formula	space group	functional	result
PbSn5Se6	C2/m, #12	r²SCAN+rVV10	volume of the unit cell 650.6 Å³; number of atoms in the cell 24; volume per atom 27.11 Å³
AlH3	R-3c	PET-OMAD-S (machine-learned potential)	volume of the unit cell (hexagonal axes) 192.8 Å³; number of atoms in the cell 24
MgSnN2 (magnesium tin nitride)	R3m, #160	PET-OMat-S (machine-learned potential)	volume of the unit cell (hexagonal axes, Z = 3) 173.8 Å³
Mn3TeO8	P2, #3	PBEsol	volume of the unit cell 120.3 Å³; number of formula units Z 1